{"formula": "Mn7Co", "sg": "Pmmm, #47", "xc": "PET-OMat-S (machine-learned potential)", "cell volume (8 atoms) [Å³]": 88.91, "volume per atom [Å³]": 11.11}
{"formula": "Hf2VC2N", "sg": "Imm2, #44", "xc": "r2SCAN+SOC", "unit cell volume (Z = 2) [Å³]": 134.0, "volume per atom [Å³]": 11.17}
{"formula": "Ti2TaMo6", "sg": "C2/m, #12", "xc": "MACE-MPA-0 (machine-learned potential)", "unit cell volume (Z = 2) [Å³]": 288.6}
{"formula": "RhAl2In", "sg": "I-4m2, #119", "xc": "HSE06", "unit cell volume (8 atoms) [Å³]": 128.0, "volume per atom [Å³]": 16.00}
{"formula": "Ga23O27N5", "sg": "P1, #1", "xc": "r²SCAN", "cell volume [Å³]": 567.1, "number of formula units Z": 1}
{"formula": "K2AcSbS4", "sg": "P2/m, #10", "xc": "PBEsol", "unit cell volume [Å³]": 222.9, "number of atoms in the cell": 8}
{"formula": "LaGeNbO6", "sg": "P-31c, #163", "xc": "r²SCAN", "volume of the conventional unit cell [Å³]": 238.2, "number of formula units Z": 2}
{"formula": "LiInSe2", "sg": "I4/mcm", "xc": "PBE", "cell volume V (16 atoms) [Å³]": 390.4}
{"formula": "Ca4ZnO5", "sg": "I4/m, #87", "xc": "rigid-ion Morse (force field)", "cell volume V [Å³]": 255.7, "number of formula units Z": 2}
{"formula": "ZnWO4", "sg": "I41/a, #88", "xc": "PBEsol", "unit cell volume (24 atoms) [Å³]": 260.5}
{"formula": "Ba4GeSI2", "sg": "P2/m", "xc": "r2SCAN+rVV10", "unit cell volume [Å³]": 323.1, "number of atoms in the cell": 8, "volume per atom [Å³]": 40.39}
{"formula": "monoclinic As2Se3", "sg": "P21/c", "xc": "r2SCAN+D3(BJ)", "volume of the conventional unit cell [Å³]": 523.5, "number of formula units Z": 4}